{"compound": "trigonal CaScCu2Al2", "space_group": "P-3m1, trigonal", "method": "GGA-PBEsol", "volume of the unit cell [Å³]": 112.1, "number of atoms in the cell": 6}
{"compound": "hexagonal CsSr2AsCl2", "space_group": "P-6m2, hexagonal", "method": "GGA-PBEsol", "volume of the unit cell (Z = 1) [Å³]": 199.3}